The (0001) surface of Pb4SnTeS4 (R3m) was studied in band alignment (HSE06, as a correction to r²SCAN+rVV10) (remark: about 0.3 eV less on a face of like energy), where its limiting carrier injection barrier from rutile TiO₂ (HSE06) equals -3.95 eV and its energy barrier for hole transfer from rutile-phase TiO₂ calculated with HSE06 equals -3.95 eV.